DFT results

At the DFT (LDA) level, tetragonal MnTe in I-4m2 shows a volume of the conventional unit cell (Z = 2) of 113.9 Å³ and a volume per atom of 28.48 Å³.